Computed values

## VO (Pmmn), temperature: 300, mass of: O, mass: 51.0
Boltzmann equation in the hybrid HSE06, with O's mass set to 51 results
remark: without scattering by spins
κL along b at 300 K (BTE, HSE06, one element's mass modified): 59.17 W/mK
c-axis lattice thermal conductivity κl at T = 300 K from Boltzmann transport with the HSE06 hybrid functional and a modified mass for one element: 54.58 W/mK